Simulation summary

K$_3$H$_2$F [I4/mmm] | SevenNet-0 (machine-learned potential) | unit cell volume: 256.9 Å³ | number of formula units Z: 2